DFT results

Compound, Symmetry, Theory, Nearest-neighbour Nb–O distance [Å], Nearest-neighbour Pu–O distance [Å]
Nb1 O6 Pu1, R-3, DFT-r2SCAN, 1.97, 1.99